Compound	Space group	Theory	Reflectance (λ = 450 nm) [%]	Reflectance (λ = 550 nm) [%]	Reflectance (λ = 633 nm) [%]	Reflectance (λ = 650 nm) [%]
MgPd3Au	#15	r²SCAN	53	58	61	62
La2Ni3PtSb4	P-4m2	r²SCAN	43	48	51	51